First-principles data

Calculations on Cs2PuI4Br2 (C2/m) with r2SCAN+rVV10 shifted to the HSE06 gap yield a refractive index n for 589 nm light polarised at 27° to the c axis of 1.91, a 589 nm refractive index along an indicatrix axis inclined at 33° to a of 2.18 and a refractive index at 589 nm for light polarized along b of 2.56. Calculations on C12H10CuIN6 (No. 2) with r2SCAN+rVV10 shifted to the HSE06 gap yield a 589 nm refractive index along an indicatrix axis inclined at 50° to a of 1.76, a refractive index n for 589 nm light polarised at 36° to the c axis of 2.19 and a refractive index at 589 nm in a direction 38° from the b axis of 2.25. With r2SCAN shifted to the HSE06 gap, we obtain for BiCuGe2S6 (No. 15) a 589 nm refractive index along an indicatrix axis inclined at 30° to a of 3.43, a refractive index n for 589 nm light polarised at 10° to the c axis of 3.57 and a refractive index at 589 nm for light polarized along b of 3.72. With r2SCAN shifted to the HSE06 gap, we obtain for Cs4ZnGe2O7 (No. 2) a refractive index at 589 nm in a direction 6° from the b axis of 1.68, a 589 nm refractive index along an indicatrix axis inclined at 14° to a of 1.69 and a refractive index n for 589 nm light polarised at 42° to the c axis of 1.72. With r2SCAN shifted to the HSE06 gap, we obtain for Cs(NH3)NH2 (No. 62) a refractive index along the a axis at 589 nm of 1.64, a refractive index at 589 nm for light polarized along b of 1.70 and a refractive index for 589 nm light polarised parallel to the c-axis of 1.65. With r2SCAN+rVV10 shifted to the HSE06 gap, we obtain for KNdTe4 (P4/nbm) an ordinary refractive index at 589 nm of 4.67 and a refractive index for 589 nm light polarised parallel to the c-axis of 2.67. Calculations on Ba2OSe (I-42d) with r2SCAN+rVV10 shifted to the HSE06 gap yield an ordinary refractive index at 589 nm of 2.27 and a refractive index for 589 nm light polarised parallel to the c-axis of 2.16. With r2SCAN shifted to the HSE06 gap, we obtain for β-tin(II) fluoride (No. 19) a refractive index along the a axis at 589 nm of 1.84, a refractive index at 589 nm for light polarized along b of 1.86 and a refractive index for 589 nm light polarised parallel to the c-axis of 1.88. Calculations on Li2VHO2 (P-3m1) with r2SCAN shifted to the HSE06 gap yield an ordinary refractive index at 589 nm of 2.67 and a refractive index for 589 nm light polarised parallel to the c-axis of 1.88. With r2SCAN shifted to the HSE06 gap, we obtain for LaCeO2S (P3m1) an ordinary refractive index at 589 nm of 2.21 and a refractive index for 589 nm light polarised parallel to the c-axis of 2.20. With r2SCAN shifted to the HSE06 gap + spin-orbit coupling, we obtain for NaBiMgS3 (No. 11) a 589 nm refractive index along an indicatrix axis inclined at 22° to a of 3.21, a refractive index at 589 nm for light polarized along b of 3.59 and a refractive index n for 589 nm light polarised at 22° to the c axis of 3.72. With r2SCAN shifted to the HSE06 gap + spin-orbit coupling, we obtain for BiAuS2 (No. 166) an ordinary refractive index at 589 nm of 3.95 and a refractive index for 589 nm light polarised parallel to the c-axis of 4.27. With r2SCAN+rVV10 shifted to the HSE06 gap, we obtain for TiSn6F16 (No. 15) a refractive index at 589 nm for light polarized along b of 1.83, a 589 nm refractive index along an indicatrix axis inclined at 4° to a of 1.84 and a n (λ = 589 nm, E nearly ⊥ ab) of 1.88. Calculations on HfSiTe4 (No. 36) with r2SCAN+rVV10 shifted to the HSE06 gap yield a refractive index along the a axis at 589 nm of 4.21, a refractive index at 589 nm for light polarized along b of 3.83 and a refractive index for 589 nm light polarised parallel to the c-axis of 4.37. Calculations on Rb2Y2BiO6 (No. 12) with r2SCAN shifted to the HSE06 gap yield a refractive index n for 589 nm light polarised normal to (001) of 1.91, a refractive index along the a axis at 589 nm of 2.16 and a refractive index at 589 nm for light polarized along b of 2.17. With r2SCAN+rVV10 shifted to the HSE06 gap, we obtain for C16H16CdN6O8 (No. 2) a 589 nm refractive index along an indicatrix axis inclined at 8° to a of 1.64, a refractive index n for 589 nm light polarised at 23° to the c axis of 1.86 and a refractive index at 589 nm in a direction 37° from the b axis of 1.90.